Calculated properties

Calculations on tetragonal Y5Pd4Cu in P4/mmm with r2SCAN meta-GGA yield a ρλ figure of merit along the worst transport axis of 12.4 ×10⁻¹⁶ Ω m².
With r2SCAN meta-GGA, we obtain for VNi2B4 in Immm a ρλ figure of merit along the worst transport axis of 26.0 ×10⁻¹⁶ Ω m².
Calculations on hexagonal LaNi3Al2 in P6/mmm with r2SCAN meta-GGA yield a ρλ figure of merit along the worst transport axis of 19.1 ×10⁻¹⁶ Ω m².
With r2SCAN meta-GGA, we obtain for V3Cr2Ga3 in Imm2 a ρλ figure of merit along the worst transport axis of 253 ×10⁻¹⁶ Ω m² and a spin polarization P of the electric current of 56 %.
Calculations on MnAu4In in P4/mmm with r2SCAN meta-GGA yield a ρλ figure of merit along the worst transport axis of 47.7 ×10⁻¹⁶ Ω m².
With r2SCAN meta-GGA, we obtain for ScMgZr6 in Amm2 a ρλ figure of merit along the worst transport axis of 30.4 ×10⁻¹⁶ Ω m².
With r2SCAN meta-GGA, we obtain for YSc5Rh4 in P4/mmm a ρλ figure of merit along the worst transport axis of 17.7 ×10⁻¹⁶ Ω m².
Calculations on hexagonal Ti4InSiN2 in P-6m2 with r2SCAN meta-GGA yield a ρλ figure of merit along the worst transport axis of 23.8 ×10⁻¹⁶ Ω m².
With r2SCAN meta-GGA, we obtain for tetragonal CaY2Pt2 in P4/mbm a ρλ figure of merit along the worst transport axis of 17.8 ×10⁻¹⁶ Ω m².
Calculations on tetragonal InSn3Se4 in P4/mmm with r2SCAN+rVV10 yield a ρλ figure of merit along the worst transport axis of 86.1 ×10⁻¹⁶ Ω m².
Calculations on Ca3Au2Sn4 in C2/m with r2SCAN meta-GGA yield a ρλ figure of merit along the worst transport axis of 34.5 ×10⁻¹⁶ Ω m².
Calculations on LaPd4Sb2 in P42/mnm with r2SCAN meta-GGA yield a ρλ figure of merit along the worst transport axis of 26.7 ×10⁻¹⁶ Ω m².
With r2SCAN meta-GGA, we obtain for orthorhombic Zr2IrPt in Pmc21 a ρλ figure of merit along the worst transport axis of 19.5 ×10⁻¹⁶ Ω m².
With r2SCAN+rVV10, we obtain for monoclinic La6Bi2Te3Se in C2/m a ρλ figure of merit along the worst transport axis of 42.1 ×10⁻¹⁶ Ω m².
Calculations on orthorhombic CaAgO2 in Pmma with r2SCAN meta-GGA yield a ρλ figure of merit along the worst transport axis of 126 ×10⁻¹⁶ Ω m².
With r2SCAN meta-GGA, we obtain for orthorhombic Ti2V2Al3 in Cmmm a ρλ figure of merit along the worst transport axis of 21.8 ×10⁻¹⁶ Ω m².